Calculated properties

Formula, Space group, Case, Theory, Remark, Result
AlN, -, Y-Zn pair (Y_Al–Zn_Al), r2SCAN, -, "lowest energy found relative to the nearest pair (charge -1, 4.37 Å apart) 0.01 eV"
YCoSn₂, "Immm, No. 71", -, r2SCAN, -, interband ε2 (0.5 eV) 47; interband ε2 (0.75 eV) 36; interband ε2 (1 eV) 25; interband ε2 (1.25 eV) 19; interband ε2 (1.5 eV) 17; interband ε2 (2 eV) 18
BiCrF₆, "R3̄, No. 148", -, r²SCAN+U, -, effective density of valence states at 300 K 2.5e+20 per cm³; distance to the next valence band of its spin 0.14 eV; distance to the valence top of the other spin 1.18 eV
Rb₄Ce₃SbSe₈, "R3̄m, No. 166", -, r²SCAN+rVV10, -, volume 32.3 Å³/atom
Cr₃Si₄, "I4/mmm, No. 139", single silver impurity atom, r2SCAN, -, heat of solution of Ag on Si's site 2.94 eV; heat of solution of Ag on Si's site at saturation 2.94 eV; change of volume by one atom of Ag on Si's site 6.3 Å³
C₂₂H₂₄O₄S₂, "P1̄, No. 2", -, r²SCAN+rVV10, -, hole mass (at 16° from a) 2.7 m_e; hole mass (at 16° from the normal to the ac plane) 3.3 m_e
Ag₆Sn, "R3̄m, No. 166", -, r2SCAN, elastically unstable, elastic constant (C11) 147 GPa; elastic constant (C12) 76.1 GPa; elastic constant (C13) 60.0 GPa; elastic constant (C33) 159 GPa; elastic constant (C44) 13.9 GPa; elastic constant (C14) 24.2 GPa
Ti₂TeSe₆, "C2/m, No. 12", "2D sheet, 1-layer", rVV10, -, cleavage energy 0.38 J/m2
TlBr₃, "C2/m, No. 12", -, r²SCAN+rVV10, -, bulk modulus 14 GPa
Hf₁₀FeSb₅, "I422, No. 97", -, r2SCAN, -, "electrons per atom (filled shells, Sb 5p) 3.5; band centre from the Fermi level (filled shells, Sb 5p) -4.09 eV"
BaTb₂S₄, "Pnma, No. 62", -, r²SCAN+rVV10, -, elastic constant (C44) 42.5 GPa; elastic constant (C55) 28.9 GPa; elastic constant (C66) 36.0 GPa
TlBa₂NbO₆, "I4/m, No. 87", -, r2SCAN, -, mean electron mass 0.35 m_e